Computed values

formula; symmetry; system; method; remark; result
PtTi₃C; R3̄c, rhombohedral; -; r2SCAN; -; "energy above hull 0.0 meV/atom; cohesive energy 6.41 eV/atom; states at Fermi level 0.30 per eV per atom; unenhanced Sommerfeld coefficient 3.55 mJ/(mol K²); density 8.22 g/cm³; formation energy with spin-orbit coupling -0.939 eV/atom"
tetragonal CuSrO₂; -; +1.5% uniaxial deformation along [001], cell otherwise fixed; PBEsol+DMFT; -; electronic heat capacity coefficient γ 2.788 mJ/(mol K²)
W2VC2Si; Amm2; -; PBEsol+DMFT; -; electronic heat capacity coefficient γ 7.362 mJ/(mol K²)
ZnNi₄Mn₃; R3̄m, rhombohedral; -; r2SCAN; -; "energy above hull 4 meV/atom; cohesive energy 4.00 eV/atom; states at Fermi level 0.35 per eV per atom; unenhanced Sommerfeld coefficient 6.48 mJ/(mol K²); density 7.92 g/cm³"
Al₂Pt₈Fe; C2/m, monoclinic; -; r2SCAN; -; "energy above hull 80 meV/atom; cohesive energy 5.75 eV/atom; states at Fermi level 0.67 per eV per atom; unenhanced Sommerfeld coefficient 17.5 mJ/(mol K²); density 17.07 g/cm³; formation energy with spin-orbit coupling -0.517 eV/atom"
SnAuLi; P6₃/mmc, hexagonal; -; r2SCAN; -; "energy above hull 0.0 meV/atom; cohesive energy 3.18 eV/atom; states at Fermi level 0.25 per eV per atom; unenhanced Sommerfeld coefficient 1.77 mJ/(mol K²); density 9.24 g/cm³; formation energy with spin-orbit coupling -0.434 eV/atom"
Ag₂Te₃; Immm, orthorhombic; -; r2SCAN+rVV10; -; "energy above hull 97 meV/atom; cohesive energy 2.72 eV/atom; states at Fermi level 0.25 per eV per atom; unenhanced Sommerfeld coefficient 3.00 mJ/(mol K²); density 7.04 g/cm³; formation energy with spin-orbit coupling 0.054 eV/atom"
Bi4GeTe7; P-3m1; -; r2SCAN+rVV10, harmonic, at constant volume; -; harmonic heat capacity at 298 K by r2SCAN 295 J/(mol K)
Ru₅V₄Sc; P4/mmm, tetragonal; -; r2SCAN; -; "energy above hull 21 meV/atom; cohesive energy 5.80 eV/atom; states at Fermi level 0.91 per eV per atom; unenhanced Sommerfeld coefficient 21.4 mJ/(mol K²); density 8.97 g/cm³"
amorphous As33Te67; -; -; r2SCAN+rVV10; a learned potential made the glass; "vibrational entropy at 300 K 5.80 k_B per atom; zero-point energy 19.6 meV/atom"
Tl3CuTe2Se6; C2/m; -; r2SCAN+rVV10; -; "cohesive energy 2.88 eV/atom; states at Fermi level 0.06 per eV per atom; unenhanced Sommerfeld coefficient 1.6 mJ/(mol K²); density 7.44 g/cm³; formation energy with spin-orbit coupling -0.152 eV/atom"
V₅C₃P₂; R3̄m, rhombohedral; -; PBEsol+DMFT; -; electronic heat capacity coefficient γ 17.49 mJ/(mol K²)